## Cs2NiSb2 (Cmcm)
r2SCAN results
conventional cell volume (20 atoms): 760.0 Å³

## lithium potassium tungstate (I-4)
PET-OMat-S (machine-learned potential) results
unit cell volume (Z = 2): 281.2 Å³

## Hf2Ru (P-3m1)
r2SCAN results
unit cell volume (Z = 2): 110.2 Å³

## LaN2 (C2/c)
PBEsol results
volume of the unit cell: 169.9 Å³
number of atoms in the cell: 12

## SrCuIn3 (I4mm)
r²SCAN+D3(BJ)+SOC results
conventional cell volume: 243.0 Å³
number of formula units Z: 2
volume per atom: 24.30 Å³

## TaNb2CP2 (Cm)
r2SCAN results
volume of the unit cell (Z = 2): 176.6 Å³

## fcc iridium (Fm-3m)
SCAN results
unit cell volume (4 atoms): 54.34 Å³

## Sr2LaLuF10 (C2)
SevenNet-0 (machine-learned potential) results
cell volume: 407.5 Å³
number of atoms in the cell: 28

## Ti3Sb (Pm-3m)
LDA results
cell volume (Z = 1): 67.50 Å³

## CO2 (P42/mnm)
PET-MAD-S 1.6+D3(BJ) (machine-learned potential) results
unit cell volume: 85.13 Å³
number of atoms in the cell: 6

## Y3AuZn2 (P-3m1)
PBEsol+U results
volume of the unit cell (Z = 1): 132.2 Å³

## IrAl4 (R-3m)
HSE06 results
unit cell volume (hexagonal axes, 15 atoms): 230.2 Å³
volume per atom: 15.35 Å³

## RbFeSe2 (I-4m2)
r2SCAN results
cell volume: 218.7 Å³
number of atoms in the cell: 8
volume per atom: 27.34 Å³

## TlBi3O4Cl2 (P4/mmm)
r²SCAN+rVV10 results
unit cell volume (Z = 2): 392.8 Å³
volume per atom: 19.64 Å³

## SnS (Imm2)
vdW-DF3-opt1 results
volume of the unit cell (4 atoms): 96.95 Å³
volume per atom: 24.24 Å³

## GeSc2TeS3 (Imm2)
PET-OMat-S (machine-learned potential) results
unit cell volume (14 atoms): 325.2 Å³
volume per atom: 23.23 Å³

## NaCl-type hafnium carbide
PBEsol results
conventional cell volume: 98.52 Å³
number of atoms in the cell: 8
volume per atom: 12.31 Å³

## Mg2Ni3Si (P4132)
r2SCAN results
volume of the unit cell (24 atoms): 311.3 Å³
volume per atom: 12.97 Å³

## LiMgGaAlPbBi (P4/mmm)
r2SCAN results
cell volume V (12 atoms): 282.2 Å³
volume per atom: 23.52 Å³

## TiGe3N5 (R3m)
r2SCAN results
cell volume (hexagonal axes): 295.9 Å³
number of atoms in the cell: 27
volume per atom: 10.96 Å³

## stannite-type Cu2HgSnSe4
r2SCAN results
unit-cell volume (16 atoms): 395.4 Å³

## LiVRuSi (F-43m)
HSE06 results
unit-cell volume: 194.5 Å³
number of formula units Z: 4
volume per atom: 12.15 Å³

## Ba2PbCeO6 (I4/m)
r2SCAN results
unit-cell volume (Z = 2): 328.8 Å³
volume per atom: 16.44 Å³

## FePtP (P-62m)
SevenNet-l3i5 (machine-learned potential) results
volume of the conventional unit cell: 125.8 Å³
number of formula units Z: 3

## Sn2GePb (C2)
PET-OMat-S (machine-learned potential) results
cell volume V (8 atoms): 280.0 Å³

## HgPbSb (P-6m2)
r²SCAN+rVV10 results
unit cell volume (3 atoms): 85.80 Å³

## Na2TaNbS6 (R3)
r2SCAN results
unit cell volume (hexagonal axes, 30 atoms): 646.0 Å³

## ZrW7 (Im-3m)
r2SCAN results
conventional cell volume (Z = 2): 262.4 Å³

## Ce4Mn4SiGe3 (I4mm)
r2SCAN results
cell volume: 457.3 Å³
number of formula units Z: 2

## HfZrN2 (P4/mmm)
vdW-DF results
volume of the unit cell (4 atoms): 49.30 Å³

## YScN2 (R-3m)
PBEsol results
conventional cell volume (hexagonal axes): 152.0 Å³
number of formula units Z: 3
volume per atom: 12.67 Å³

## CsI3 (Pnma)
MACE-MPA-0 (machine-learned potential) results
unit cell volume (Z = 4): 859.8 Å³
volume per atom: 53.74 Å³